r²SCAN predicts that SrNiCuGe (R3m) has a Sr 4d partial density of states at the Fermi level per eV per Sr atom of 0.34, a Ni 3d partial density of states at the Fermi level per eV per Ni atom of 0.65, a Cu 3d partial density of states at the Fermi level per eV per Cu atom of 0.13, a Ge 4s partial density of states at the Fermi level per eV per Ge atom of 0.025 and a Ge 4p partial density of states at the Fermi level per eV per Ge atom of 0.49.
r²SCAN predicts that LaPtCuSn2 (P4/nmm) has a La 5d partial density of states at the Fermi level per eV per La atom of 0.60, a La 4f partial density of states at the Fermi level per eV per La atom of 0.11, a Pt 5d partial density of states at the Fermi level per eV per Pt atom of 0.21, a Cu 3d partial density of states at the Fermi level per eV per Cu atom of 0.090, a Sn 5s partial density of states at the Fermi level per eV per Sn atom of 0.049 and a Sn 5p partial density of states at the Fermi level per eV per Sn atom of 0.33.
r2SCAN+rVV10 predicts that Na2YPaTe4 (P2/m) has an Y 4d partial density of states at the Fermi level per eV per Y atom of 0.38, a Pa 6d partial density of states at the Fermi level per eV per Pa atom of 0.32, a Pa 5f partial density of states at the Fermi level per eV per Pa atom of 1.05, a Te 5s partial density of states at the Fermi level per eV per Te atom of 0.002 and a Te 5p partial density of states at the Fermi level per eV per Te atom of 0.041.
r2SCAN+rVV10 gives Pd₂PtBi₆ (#162) a Pd 4d partial density of states at the Fermi level per eV per Pd atom of 0.20, a Pt 5d partial density of states at the Fermi level per eV per Pt atom of 0.25, a Bi 6s partial density of states at the Fermi level per eV per Bi atom of 0.043 and a Bi 6p partial density of states at the Fermi level per eV per Bi atom of 0.53.
r²SCAN predicts that V₅C₂ (#15) has a V 3d partial density of states at the Fermi level per eV per V atom of 0.50 and a C 2p partial density of states at the Fermi level per eV per C atom of 0.047.
r²SCAN gives Ca₂NiCuAs₂ (#187) a Ca 3d partial density of states at the Fermi level per eV per Ca atom of 0.14, a Ni 3d partial density of states at the Fermi level per eV per Ni atom of 1.07, a Cu 3d partial density of states at the Fermi level per eV per Cu atom of 0.11, an As 4s partial density of states at the Fermi level per eV per As atom of 0.009 and an As 4p partial density of states at the Fermi level per eV per As atom of 0.34.
r²SCAN gives Sc3Pd2Ag3 (P-62m) a Sc 3d partial density of states at the Fermi level per eV per Sc atom of 1.18, a Pd 4d partial density of states at the Fermi level per eV per Pd atom of 0.10 and an Ag 4d partial density of states at the Fermi level per eV per Ag atom of 0.049.
r²SCAN gives CaSc₄Rh₅ (#123) a Ca 3d partial density of states at the Fermi level per eV per Ca atom of 0.21, a Sc 3d partial density of states at the Fermi level per eV per Sc atom of 0.23 and a Rh 4d partial density of states at the Fermi level per eV per Rh atom of 0.17.
r²SCAN gives LaZn₂Sn₂ (#139) a La 5d partial density of states at the Fermi level per eV per La atom of 0.80, a La 4f partial density of states at the Fermi level per eV per La atom of 0.18, a Zn 3d partial density of states at the Fermi level per eV per Zn atom of 0.012, a Sn 5s partial density of states at the Fermi level per eV per Sn atom of 0.070 and a Sn 5p partial density of states at the Fermi level per eV per Sn atom of 0.39.
r²SCAN predicts that Fe₂Co₃Ni₄ (#12) has a Fe 3d partial density of states at the Fermi level per eV per Fe atom of 0.30, a Co 3d partial density of states at the Fermi level per eV per Co atom of 0.64 and a Ni 3d partial density of states at the Fermi level per eV per Ni atom of 0.53.
r²SCAN predicts that CoPtZn₂ (#123) has a Co 3d partial density of states at the Fermi level per eV per Co atom of 0.40, a Pt 5d partial density of states at the Fermi level per eV per Pt atom of 0.19 and a Zn 3d partial density of states at the Fermi level per eV per Zn atom of 0.009.
r²SCAN gives YHfRu₂ (#123) an Y 4d partial density of states at the Fermi level per eV per Y atom of 0.28, a Hf 5d partial density of states at the Fermi level per eV per Hf atom of 0.27 and a Ru 4d partial density of states at the Fermi level per eV per Ru atom of 0.30.